Crystal	Space group	System	Method	Result	expt.
barium tetrafluorostannate	P4/nmm	-	an independent-particle absorption spectrum (r2SCAN, shifted to HSE06's gap)	birefringence at 589 nm 0.081; refractive index at 589 nm 1.78; calculated height of the onset of absorption above the band gap 0.04 eV	-
Ba3MgTe2F4	I-4m2	-	an independent-particle absorption spectrum (r2SCAN, shifted to HSE06's gap)	birefringence at 589 nm 0.067; refractive index at 589 nm 2.11; calculated height of the onset of absorption above the band gap 0.74 eV	-
GaO	Pbca	-	an independent-particle absorption spectrum (r2SCAN+rVV10, shifted to HSE06's gap)	birefringence at 589 nm 0.163; refractive index at 589 nm 2.06; calculated height of the onset of absorption above the band gap 0.02 eV	-
Na<sub>3</sub>NbS<sub>4</sub>	I-42m	-	an independent-particle absorption spectrum (r2SCAN, shifted to HSE06's gap)	birefringence at 589 nm 0.014; refractive index at 589 nm 2.13; calculated height of the onset of absorption above the band gap 0.26 eV	-
P4S5	P21/m	-	an independent-particle absorption spectrum (r2SCAN+rVV10, shifted to HSE06's gap)	birefringence at 589 nm 0.268; refractive index at 589 nm 2.64; calculated height of the onset of absorption above the band gap 0.02 eV	-
LiInP<sub>2</sub>Se<sub>6</sub>	P-31c	-	an independent-particle absorption spectrum (r2SCAN+rVV10, shifted to HSE06's gap)	birefringence at 589 nm 0.455; refractive index at 589 nm 2.96; calculated height of the onset of absorption above the band gap 0.66 eV	-
SnF<sub>3</sub>	Fm-3m	-	an independent-particle absorption spectrum (r2SCAN, shifted to HSE06's gap)	birefringence at 589 nm 0.000; refractive index at 589 nm 1.58; calculated height of the onset of absorption above the band gap 0.56 eV	-
Li<sub>4</sub>CaSn<sub>4</sub>Te<sub>7</sub>	P-3m1	-	an independent-particle absorption spectrum (r2SCAN+rVV10, shifted to HSE06's gap)	birefringence at 589 nm 0.406; refractive index at 589 nm 5.21; calculated height of the onset of absorption above the band gap 0.24 eV	-
Mo<sub>2</sub>Sb<sub>3</sub>BO<sub>12</sub>	C2/c	-	an independent-particle absorption spectrum (r2SCAN, shifted to HSE06's gap)	birefringence at 589 nm 0.205; refractive index at 589 nm 2.38; calculated height of the onset of absorption above the band gap 0.09 eV	-
LiGe<sub>2</sub>N<sub>3</sub>	Imm2	-	an independent-particle absorption spectrum (r2SCAN+rVV10, shifted to HSE06's gap)	birefringence at 589 nm 0.016; refractive index at 589 nm 2.20; calculated height of the onset of absorption above the band gap 0.30 eV	-
Ag<sub>3</sub>I<sub>2</sub>Cl	Imm2	-	an independent-particle absorption spectrum (r2SCAN+rVV10, shifted to HSE06's gap)	birefringence at 589 nm 0.045; refractive index at 589 nm 2.21; calculated height of the onset of absorption above the band gap 0.04 eV	-
β-GaS	P6<sub>3</sub>/mmc	-	an independent-particle absorption spectrum (r2SCAN+rVV10, shifted to HSE06's gap)	birefringence at 589 nm 0.021; refractive index at 589 nm 2.63; calculated height of the onset of absorption above the band gap 0.51 eV	refractive index = 2.715 (at 633 nm)
In2TeSe2	I41md	gap: own, wavelength: 589, thickness: 500	GGA-PBEsol	birefringence at 589 nm 0.116	-
Ba<sub>2</sub>OTe	P4/nmm	-	an independent-particle absorption spectrum (r2SCAN+rVV10, shifted to HSE06's gap)	birefringence at 589 nm 0.090; refractive index at 589 nm 2.34; calculated height of the onset of absorption above the band gap 0.23 eV	-
Zn<sub>2</sub>GeS<sub>4</sub>	I-4	-	an independent-particle absorption spectrum (r2SCAN, shifted to HSE06's gap)	birefringence at 589 nm 0.031; refractive index at 589 nm 2.49; calculated height of the onset of absorption above the band gap 0.05 eV	-